{"compound": "sodium tungsten chloride NaWCl6", "space_group": "C2/c", "method": "r2SCAN+U+rVV10", "electron density-of-states effective mass [m_0]": 3.0, "effective density of states in the conduction band at 300 K [cm⁻³]": 1.3e+20, "E(next same-spin CB) − E(lowest CB) [eV]": 0.14, "hole effective mass mh* [m_0]": 6.9, "valence-band density-of-states effective mass [m_0]": 5.9, "effective density of states in the valence band at 300 K [cm⁻³]": 3.6e+20}
{"compound": "Al2STe2", "space_group": "C2/m", "method": "rev-vdW-DF2", "mean atomic volume [Å³/atom]": 30}
{"compound": "Y2Pd5Au", "space_group": "I4/mmm", "method": "r2SCAN", "N(EF) [per eV per atom]": 0.18}
{"compound": "intermetallic Y2Au3Zn4Al", "space_group": "P-4m2", "method": "r2SCAN", "calculated energy gap [eV]": 0.0}
{"compound": "GaAs(110) [F-43m] deposited on BiFeO3(11-20) [R3c]", "method": "r2SCAN+rVV10", "work of separation [J m-2]": 1.39, "shortest interatomic distance across the interface [Å]": 1.87, "interface dipole [eV]": 0.127}
{"compound": "Ni3Pt12Al", "space_group": "P4/mmm", "method": "r2SCAN", "density of states at the Fermi energy including spin-orbit interaction [per eV per atom]": 1.23, "cohesive energy including spin-orbit coupling [eV per atom]": 5.16}
{"compound": "gallium aluminum nitride GaAl2N3", "space_group": "Cc", "system": "conduction electrons", "method": "r2SCAN with spin–orbit coupling", "(PF/τ)_max (300 K) [×10¹⁰ W/(m K² s)]": 8.8, "(PF/τ)_max (600 K) [×10¹⁰ W/(m K² s)]": 28, "(PF/τ)_max (900 K) [×10¹⁰ W/(m K² s)]": 53}
{"compound": "BaCuAgAs2", "space_group": "I-4m2", "method": "r2SCAN", "As quadrupolar coupling constant CQ (absolute value) [MHz]": 167, "highest pure quadrupole resonance frequency of arsenic [MHz]": 83.6}
{"compound": "L12-ordered CrPt3", "system": "+2.25% biaxial strain in the (110) plane", "method": "AM05", "minimum optical phonon frequency ω_min at the Γ point (imaginary modes negative) [cm^-1]": 112.9}
{"compound": "Bi2MgO6", "space_group": "P42/mnm", "method": "r2SCAN+rVV10", "compression modulus [GPa]": 147}
{"compound": "SbI", "space_group": "C2/m", "method": "HSE06", "calculated energy gap [eV]": 1.5}
{"compound": "intermetallic Fe8Ir", "space_group": "R-3", "method": "r2SCAN", "shear modulus [GPa]": 64, "elastic modulus [GPa]": 172}